C9H14GdN3O10 [P-1, No. 2]
functional: r2SCAN+rVV10
hole effective mass m_h* at 13° from [100]: 10 m0
hole effective mass at 20° from the normal to the ab plane: 16 m0
effective mass of holes at 23° to the ac-plane normal: 31 m0

Co5CuAl6(010) surface [Cmmm, No. 65], film thickness 18.2 Å
functional: SevenNet-l3i5 (machine-learned potential)
surface energy: 1.74 J/m2

RbNaMg2P2 [P4mm, No. 99]
functional: r²SCAN
CBM effective mass: 0.24 m0

Ba2MgAgAu [P4/nmm, No. 129]
functional: r²SCAN
Mg-site V_zz: -0.07 ×10²¹ V/m²
η of the EFG at Mg: 0.00
size of the Mg NMR quadrupolar coupling C_Q: 0.355 MHz
frequency of the uppermost Mg NQR line: 0.106 MHz
Ag-site V_zz: -1.19 ×10²¹ V/m²
η of the EFG at Ag: 0.00